## As2PS3Sc6 (C2/m, monoclinic)
r2SCAN meta-GGA results
arsenic electric field gradient (V_zz): 0.42 ×10²¹ V/m²
As quadrupolar asymmetry parameter η_Q: 0.23
absolute value of the nuclear quadrupole coupling constant of arsenic: 3.16 MHz
highest ν_NQR(As): 1.59 MHz
phosphorus electric field gradient (V_zz): 0.29 ×10²¹ V/m²
P quadrupolar asymmetry parameter η_Q: 0.36

## Cr2F9KPb (Pnma, orthorhombic)
r²SCAN+U results
potassium electric field gradient (V_zz): -1.88 ×10²¹ V/m²
K quadrupolar asymmetry parameter η_Q: 0.65
absolute value of the nuclear quadrupole coupling constant of potassium: 2.74 MHz
highest ν_NQR(K): 1.46 MHz
lead electric field gradient (V_zz): -10.6 ×10²¹ V/m²
Pb quadrupolar asymmetry parameter η_Q: 0.85

## AlPt4Sc2Si3 (P-4m2, tetragonal)
r2SCAN meta-GGA results
scandium electric field gradient (V_zz): 2.66 ×10²¹ V/m²
Sc quadrupolar asymmetry parameter η_Q: 0.35
absolute value of the nuclear quadrupole coupling constant of scandium: 14.1 MHz
highest ν_NQR(Sc): 2.99 MHz
aluminum electric field gradient (V_zz): -1.11 ×10²¹ V/m²
Al quadrupolar asymmetry parameter η_Q: 0.00

## FePtRh6 (P-6m2, hexagonal)
r2SCAN meta-GGA results
iron electric field gradient (V_zz): 0.25 ×10²¹ V/m²
Fe quadrupolar asymmetry parameter η_Q: 0.56

## Bi2Pd3Se2 (I213, cubic)
r2SCAN meta-GGA results
bismuth electric field gradient (V_zz): 22.9 ×10²¹ V/m²
Bi quadrupolar asymmetry parameter η_Q: 0.00
absolute value of the nuclear quadrupole coupling constant of bismuth: 233 MHz
highest ν_NQR(Bi): 38.9 MHz
selenium electric field gradient (V_zz): 1.69 ×10²¹ V/m²
Se quadrupolar asymmetry parameter η_Q: 0.00

## Li2Se4SiZn (I-4, tetragonal)
r2SCAN meta-GGA results
zinc electric field gradient (V_zz): 0.00 ×10²¹ V/m²
silicon electric field gradient (V_zz): 0.22 ×10²¹ V/m²
Si quadrupolar asymmetry parameter η_Q: 0.00
selenium electric field gradient (V_zz): 27.4 ×10²¹ V/m²
Se quadrupolar asymmetry parameter η_Q: 0.60

## YScAgAu (P4mm)
r2SCAN meta-GGA results
silver electric field gradient (V_zz): -0.86 ×10²¹ V/m²
Ag quadrupolar asymmetry parameter η_Q: 0.00

## CaAg9Sn2 (R-3m)
r2SCAN meta-GGA results
calcium electric field gradient (V_zz): 1.35 ×10²¹ V/m²
Ca quadrupolar asymmetry parameter η_Q: 0.00
absolute value of the nuclear quadrupole coupling constant of calcium: 1.33 MHz
highest ν_NQR(Ca): 0.286 MHz
tin electric field gradient (V_zz): -3.86 ×10²¹ V/m²
Sn quadrupolar asymmetry parameter η_Q: 0.00